Calculated properties

compound; symmetry; functional; result
ZnSbInS4; Imma; PET-MAD-S 1.6+D3(BJ) (machine-learned potential); "volume of the unit cell (28 atoms) 622.4 Å³; volume per atom 22.23 Å³"
AlMgLa; P6_3mc; DFT-r2SCAN; conventional cell volume (Z = 2) 163.1 Å³